First-principles data

With DFT-r2SCAN, we obtain for Ca2FePdH6 in P4/mmm, #123 a volumetric mass density of 4.37 g cm⁻³, a decomposition energy (negative if stable) of 93 meV/atom, a cohesive energy per atom of 3.17 eV per atom and a DOS(EF) of 0.08 per eV per atom.
With r²SCAN+rVV10, we obtain for ScTi4P5 in Cmcm, #63 a volumetric mass density of 4.06 g cm⁻³, a decomposition energy (negative if stable) of 37 meV/atom, a cohesive energy per atom of 5.53 eV per atom and a DOS(EF) of 0.36 per eV per atom.